Ca4N8Nb3Zr (R-3m) | DFT (r2SCAN) | average Bader volume of Ca: 11.3 Å^3 | average Bader volume of Zr: 10.8 Å^3 | average Bader volume of Nb: 10.9 Å^3 | average Bader volume of N: 13.6 Å^3
AsBa3Na3P2 (P-62m) | r2SCAN+rVV10 | average Bader volume of Na: 10.5 Å^3 | average Bader volume of Ba: 30.0 Å^3 | average Bader volume of As: 50.6 Å^3 | average Bader volume of P: 42.6 Å^3